DFT results

Calculations on GaAlNP (#26) with DFT (r2SCAN) yield a softest optical mode frequency at q = 0 (negative if unstable) of 97.28 cm⁻¹, a directionally averaged lattice thermal conductivity κ_L at 300 K of 37.06 W/mK and a Tr(κ_L)/3 at 300 K with zero isotopic mass variance of 37.82 W/mK.
Calculations on Ba2AuIn3 (Cm) (-3% biaxial strain in the (001) plane) with CHGNet 0.3.0 (machine-learned potential) yield a softest optical mode frequency at q = 0 (negative if unstable) of 31.11 cm⁻¹.
With DFT (r2SCAN), we obtain for Cd5HgSe3Te3 (P3m1) a softest optical mode frequency at q = 0 (negative if unstable) of 16.58 cm⁻¹, a directionally averaged lattice thermal conductivity κ_L at 300 K of 1.719 W/mK and a Tr(κ_L)/3 at 300 K with zero isotopic mass variance of 1.732 W/mK.
Calculations on SrCaPtZn (F-43m) with PET-MAD-S 1.6 (machine-learned potential) yield a softest optical mode frequency at q = 0 (negative if unstable) of 62.26 cm⁻¹.
With hybrid DFT (HSE06), we obtain for SnTiGe₂Te₂ (#99) (+1.2% uniaxial strain along [001]) a softest optical mode frequency at q = 0 (negative if unstable) of 29.57 cm⁻¹.
With GFN1-xTB (tight binding), we obtain for 4H-germanium (+3.6% biaxial strain in the (11-20) plane, other dimensions held) a softest optical mode frequency at q = 0 (negative if unstable) of 43.26 cm⁻¹.
With DFT-PBEsol, we obtain for Na₃SeF (#221) a softest optical mode frequency at q = 0 (negative if unstable) of 99.74 cm⁻¹.
Calculations on ordered Ag₂ZnIn₀.₅Ga₀.₅ (#65) (+0.75% uniaxial strain along [001]) with PET-MAD-S 1.6 (machine-learned potential) yield a softest optical mode frequency at q = 0 (negative if unstable) of 33.80 cm⁻¹.
With DFT (r2SCAN), we obtain for Ba₂Ag₂SeTeCl₂ (#99) a softest optical mode frequency at q = 0 (negative if unstable) of 16.36 cm⁻¹.
With PET-OMat-S (machine-learned potential), we obtain for InNiF₆ (#148) (-1.5% uniaxial strain along [0001]) a softest optical mode frequency at q = 0 (negative if unstable) of 117.4 cm⁻¹.
Calculations on CuGa₃As₂Te₂ (#115) with PET-OMat-S+D3(BJ) (machine-learned potential) yield a softest optical mode frequency at q = 0 (negative if unstable) of 48.20 cm⁻¹.
With DFT (r2SCAN), we obtain for inverse spinel Mg2SnO4 (Imma) a softest optical mode frequency at q = 0 (negative if unstable) of 121.8 cm⁻¹, a directionally averaged lattice thermal conductivity κ_L at 300 K of 24.52 W/mK and a Tr(κ_L)/3 at 300 K with zero isotopic mass variance of 25.53 W/mK.